First-principles data

Task: estimate the r2SCAN with HSE06 band edges result for a chlorine-on-oxygen substitution (Cl_O) in Bi4O11Ta2 (space group P-1, triclinic) (atomic position 2i: 0.09, 0.61, 0.12).
Answer: transition level above valence band (+1/-1) 3.06 eV and transition level below conduction band (+1/-1) 1.00 eV

Task: estimate the r2SCAN+rVV10 with HSE06 band edges result for a fluorine-on-sulfur substitution (F_S) in wurtz-kesterite Ag2CdS4Sn (site at 0.14 0.33 0.26, multiplicity 2, Wyckoff letter a).
Answer: transition level above valence band (+1/-1) 1.20 eV and transition level below conduction band (+1/-1) 0.39 eV